{"compound": "SbP8", "space_group": "C2/m", "method": "r²SCAN+rVV10, for its lowest face", "surface formation energy per unit area [J/m2]": 0.22, "workfunction ϕ [eV]": 4.43}